Calculated properties

Formula, Space group, Case, Theory, Remark, Result
Li2TlAsBr6, R-3, -, r2SCAN+rVV10, -, ΔE_hull 38 meV/atom; cohesion energy 2.80 eV/atom; theoretical density 4.28 g/cm³; ΔH_f (incl. SOC) -1.022 eV/atom
Sr2OsN4, P2_1/m, -, r²SCAN, -, r2SCAN band gap before spin-orbit correction 2.07 eV
Si, -, "substitutional Ga (GaSi), under the most favorable growth conditions for the defect", r2SCAN with HSE06 band edges, -, formation energy at the VBM for charge state 0 1.00 eV; formation energy at the VBM for charge state -1 1.15 eV
pyrochlore Lu2V2O7, Fd-3m, "neutral O vacancy (Vac_O), at (0.42, 0.12, 0.12), Wyckoff 48f, μ_O at the O-rich limit", r2SCAN+U, -, net moment change 2 μ_B
BaAl2O(BO3)2, R32, -, r²SCAN, signs depend on the cell's orientation, piezoelectric constant e11 -0.29 C m⁻²; piezoelectric constant e14 0.11 C m⁻²
ordered InP0.4Sb0.6, Immm, -, GAM, doubtful: it includes the strain energy of another functional's geometry, formation energy 0.36 eV/atom
KNa2SbF6, R3, -, r²SCAN, -, ΔE_hull 35 meV/atom; cohesion energy 3.88 eV/atom; theoretical density 3.48 g/cm³; ΔH_f (incl. SOC) -2.792 eV/atom
MgNiRuGa, Pmmm, -, r²SCAN, -, N_3d(E_F) of Ni in states/(eV·Ni atom) 0.33; N_4d(E_F) of Ru in states/(eV·Ru atom) 0.69; N_4s(E_F) of Ga in states/(eV·Ga atom) 0.018; N_4p(E_F) of Ga in states/(eV·Ga atom) 0.16
Ca2AgPuO6, C2/m, -, r²SCAN, -, cell volume per atom 14.5 Å³/atom
Ba3WO6, P-1, -, r²SCAN, -, ΔE_hull 37 meV/atom; cohesion energy 6.02 eV/atom; theoretical density 6.61 g/cm³; ΔH_f (incl. SOC) -2.898 eV/atom
Ta5Mo, P4/mmm, "neutral interstitial O atom (O_i), 24 atoms per supercell", HSE, -, DOS within ~0.4 eV of E_F 0.804 states/eV per atom
Ga2AlB2As5(010) surface, Cm, 7.4 Å thick, r2SCAN+SOC, -, VBM depth below vacuum 5.34 eV
Fe3Ru, Pmmn, -, r²SCAN, -, principal EFG component V_zz at the Ru site -2.40 ×10²¹ V/m²; ruthenium electric field gradient (EFG) asymmetry parameter 0.47; magnitude of C_Q(Ru) 26.7 MHz; frequency of the uppermost Ru NQR line 7.70 MHz
Ti2Pd3Au, P4mm, -, r²SCAN, -, Re(ε) at 633 nm 13; Im(ε) at 633 nm 21
Mn3ZnGa2, P4/mmm, -, r²SCAN, "metallic, and in good metals electrons carry most of the heat", bulk modulus divided by modulus of rigidity 1.61; longitudinal sound velocity 4.76 km/s; v_t 2.77 km/s; average speed of sound 3.07 km/s; Debye temp. 379 K; minimum lattice thermal conductivity κ_min 0.98 W/mK
Na3Sc2PaTe6, C2/m, -, r2SCAN+rVV10, -, computed E_gap 0.00 eV